* magnesiochromite (magnesium chromite): B3LYP spin moment of Cr 2.46 μB [lab value: ordered moment = 2.63 μB (for Cr, 4.2 K)]
* Cr5Si3 in I4/mcm: GGA-PBE spin moment of Cr 0.00 μB, spin moment of Si 0.00 μB